trigonal RbZr3C2O2 (No. 156) was studied in phonons alone in r2SCAN, at 300 K, where its electron mean free path λ at 300 K (r2SCAN) equals 13.2 nm.

Within phonons alone in r2SCAN, at 300 K, Mg2Cu2GeSi (P4mm) is found to have an electron mean free path λ at 300 K (r2SCAN) of 15.8 nm.

Within phonons alone in r2SCAN, at 300 K, trigonal Rh2IrZnAl2 (No. 164) is found to have an electron mean free path λ at 300 K (r2SCAN) of 56.7 nm.

hexagonal Pd3HgTl2 (No. 191) was studied in phonons alone in r2SCAN, at 300 K, where its electron mean free path λ at 300 K (r2SCAN) equals 11.0 nm.

Within phonons alone in r2SCAN, at 300 K, orthorhombic YGeH (No. 63) is found to have an electron mean free path λ at 300 K (r2SCAN) of 10.5 nm.

Within phonons alone in r2SCAN, at 300 K, TaAs (P-6m2) is found to have an electron mean free path λ at 300 K (r2SCAN) of 28.1 nm.

Within phonons alone in r2SCAN, at 300 K, hexagonal LaGaAl (No. 187) is found to have an electron mean free path λ at 300 K (r2SCAN) of 4.8 nm.

tetragonal Mg2CdIn (No. 123) was studied in phonons alone in r2SCAN, at 300 K, where its electron mean free path λ at 300 K (r2SCAN) equals 16.0 nm.

Within phonons alone in r2SCAN, at 300 K, tetragonal HfCo2Si2 (No. 139) is found to have an electron mean free path λ at 300 K (r2SCAN) of 11.1 nm.

B2 LuHg was studied in phonons alone in r2SCAN, at 300 K, where its electron mean free path λ at 300 K (r2SCAN) equals 6.4 nm.

tetragonal Ni2Zn3 (No. 83) was studied in phonons alone in r2SCAN, at 300 K, where its electron mean free path λ at 300 K (r2SCAN) equals 15.1 nm.

YbRu2P2 (I4/mmm) was studied in phonons alone in r2SCAN, at 300 K, where its electron mean free path λ at 300 K (r2SCAN) equals 14.1 nm.

Within phonons alone in r2SCAN, at 300 K, tetragonal PrRh2Si2 (No. 139) is found to have an electron mean free path λ at 300 K (r2SCAN) of 7.7 nm.

testibiopalladite (PdSbTe) was studied in phonons alone in r2SCAN, at 300 K, where its electron mean free path λ at 300 K (r2SCAN) equals 7.8 nm.

CsRhSb (P4/nmm) was studied in phonons alone in r2SCAN, at 300 K, where its electron mean free path λ at 300 K (r2SCAN) equals 8.5 nm.

AcGe3 (P63/mmc) was studied in phonons alone in r2SCAN, at 300 K, where its electron mean free path λ at 300 K (r2SCAN) equals 4.3 nm.

Within phonons alone in r2SCAN, at 300 K, cubic ScTi3CN3 (No. 221) is found to have an electron mean free path λ at 300 K (r2SCAN) of 6.5 nm.

Within phonons alone in r2SCAN, at 300 K, cubic ZrNiBi (No. 216) is found to have an electron mean free path λ at 300 K (r2SCAN) of 2.5 nm.

Within phonons alone in r2SCAN, at 300 K, cubic LiRh2Ge (No. 225) is found to have an electron mean free path λ at 300 K (r2SCAN) of 31.8 nm.

cubic SrCaRhH6 (No. 216) was studied in phonons alone in r2SCAN, at 300 K, where its electron mean free path λ at 300 K (r2SCAN) equals 17.9 nm.

Within phonons alone in r2SCAN, at 300 K, orthorhombic Sr2Pd2Cd (No. 71) is found to have an electron mean free path λ at 300 K (r2SCAN) of 14.5 nm.

Y2AsTe (P63/mmc) was studied in phonons alone in r2SCAN, at 300 K, where its electron mean free path λ at 300 K (r2SCAN) equals 8.2 nm.

Within phonons alone in r2SCAN, at 300 K, RhIrB2 (P-6m2) is found to have an electron mean free path λ at 300 K (r2SCAN) of 27.4 nm.

tetragonal CeRhGeN (No. 129) was studied in phonons alone in r2SCAN, at 300 K, where its electron mean free path λ at 300 K (r2SCAN) equals 9.6 nm.